Computed values

| compound | symmetry | system | theory | remark | result |
|---|---|---|---|---|---|
| Al5O12Sc3 | Ia-3d, #230 | - | G₀W₀@r2SCAN | - | least direct gap by G0W0 from r2SCAN 7.05 eV; excess of the least direct gap over the band gap by G0W0 from r2SCAN 0.04 eV |
| CrNb2V3 | R-3m, #166 | (01-12) surface, terminated by Nb over 2 V | DFT (r2SCAN) | - | work function 3.81 eV |
| Rb3Sc3Se8Zr | R-3m, #166 | - | r2SCAN+rVV10 | - | formation energy -1.83 eV per atom |
| AgPdScY | F-43m, #216 | - | DFT (r2SCAN) | - | wavelength (dip in reflectance) 430 nm; reflectance (dip in reflectance) 18 % |
| lithium antimonide | Fm-3m, #225 | - | AM05 | without LO-TO splitting | highest zone-center phonon 367 cm⁻¹ |
| BaY2TiN4 | Cmcm | - | DFT (r2SCAN) | - | volume 15.9 Å³ per atom |
| Ag2B2TeSe3 | C2 | - | hybrid DFT (HSE06) | - | calculated band gap 2.18 eV |
| Sr2Ni2Zn | R-3m | - | r2SCAN+rVV10 | - | formation energy -0.11 eV per atom |
| TiAl(101) in contact with C(0001) (graphite structure) | - | - | r2SCAN+rVV10 | this method failed its lab check | work of separation 0.54 J/m²; work of adhesion (at most twice the metal's surface energy) 0.54 J/m²; contact angle 138 degrees |
| MgNa2SnSSe3 | Cm | - | DFT (PBEsol) | doubtful | mean electronic relative permittivity 4.677; long-wavelength refractive index (mean over directions) 2.163 |
| BiRhSc | F-43m, #216 | - | DFT (r2SCAN) | - | formation energy -0.79 eV per atom |
| osmium oxide pentafluoride | Pnma, #62 | Os-189 Mossbauer data | r2SCAN+rVV10 | - | isomer shift against a source of ¹⁸⁹Ir (Os) -1.83 mm/s |
| rhombohedral molybdenum disulfide | - | holes | r2SCAN + spin-orbit coupling | The undoped crystal's own electrons and holes change the coefficient by 10 μV/K or more up to 10¹⁸ per cm³ at 900 K, and the second set's often at heavier doping and lower temperature too. Those values hang on the gap, and on giving electrons and holes the same relaxation time. r2SCAN usually makes a gap too narrow. HSE06 gives these bands a gap of 1.41 eV | Seebeck coefficient at 300 K (doping 1e+18 per cm³) 456 μV/K; Seebeck coefficient at 300 K (doping 1e+19 per cm³) 261 μV/K; Seebeck coefficient at 300 K (doping 1e+20 per cm³) 98 μV/K; Seebeck coefficient at 300 K (doping 1e+21 per cm³) 25 μV/K |
| CaIr2Zr2 | I4/mmm, #139 | (0 0 1) surface | DFT (r2SCAN) | - | surface energy 1.24 J/m² |
| RhSbP | P21/c | Rh vacancy, in the growth that favours it most | r2SCAN with HSE06 band edges | further charges may be stable | formation energy with Fermi level in mid gap 3.79 eV |
| Al2PtRu | Fm-3m, #225 | - | DFT (r2SCAN) | - | interband ε2 (3 eV) 9.2; interband ε2 (5 eV) 7.6 |